Calculated properties

When Ba2CoNpO6 (Fm-3m) is calculated with r2SCAN+U, the ΔE_f is -2.97 eV/atom. When Ag5La4Pd2 (P2/m) is calculated with r2SCAN, the ΔE_f is -0.43 eV/atom. When CeCs2F12V3 (R-3m) is calculated with r2SCAN+U, the ΔE_f is -3.40 eV/atom. When CoLa3 (Pnma) is calculated with SevenNet-0 (machine-learned potential), the ΔE_f is -0.14 eV/atom. When Zn10Ni3O16 (Pmn21) is calculated with r2SCAN+U, the ΔE_f is -1.35 eV/atom. When La2Na3Te6Tm (C2/m) is calculated with r2SCAN+rVV10, the ΔE_f is -1.60 eV/atom. When AlNaS4Si (I-4) is calculated with LDA (remark: doubtful: it includes the strain energy of another functional's geometry), the ΔE_f is -1.05 eV/atom. When CuHfS3Tl (Cmcm) is calculated with r2SCAN, the ΔE_f is -1.17 eV/atom. We ran r2SCAN+rVV10 on CaCl5KRb2 (Immm) and found that its ΔE_f is -2.42 eV/atom. We ran PET-OMAD-S (machine-learned potential) on AlGaSSeTe (Cc) (m/n superlattice, m = 1, n = 1) and found that its ΔE_f is -0.62 eV/atom. We ran revTPSS on B2 OsTi and found that its ΔE_f is -0.71 eV/atom. When S2Se6Sn3Ta (P3m1) is calculated with r2SCAN+D3(BJ), the ΔE_f is -0.57 eV/atom. We ran r2SCAN+rVV10 on BaPaS6Ta (P-31c) and found that its ΔE_f is -1.66 eV/atom. When CrP4Zn3 (Pc) is calculated with r2SCAN+rVV10, the ΔE_f is -0.21 eV/atom. We ran r2SCAN on O6PbZr2 (P21/c) and found that its ΔE_f is -2.79 eV/atom. We ran HSE06 on Ca3O6Sc2 (I4/mmm) and found that its ΔE_f is -3.21 eV/atom. We ran r2SCAN+U on F6MnNaRb2 (I4/mmm) and found that its ΔE_f is -3.02 eV/atom. When Pb2(CO3)Cl2 (P4/mbm) is calculated with r2SCAN, the ΔE_f is -1.47 eV/atom. We ran r2SCAN on Al3La3MnSn2 (P-62m) and found that its ΔE_f is -0.60 eV/atom. We ran PBEsol on ordered InGaS2.5Se0.5 (C2) and found that its ΔE_f is -0.52 eV/atom. When sodium sulphate (P6222) is calculated with r2SCAN+rVV10, the ΔE_f is -1.97 eV/atom. Experiment gives Na2SO4 (thenardite, Fddd) a formation enthalpy of -1387.8 kJ/mol (298 K). When As2Se2Te (C2/m) is calculated with r2SCAN+rVV10, the ΔE_f is -0.09 eV/atom. We ran r2SCAN+rVV10 on C16H16O5 (C2) and found that its ΔE_f is -0.26 eV/atom. We ran PET-OMat-S (machine-learned potential) on Al4Ir (R-3m) and found that its ΔE_f is -0.27 eV/atom.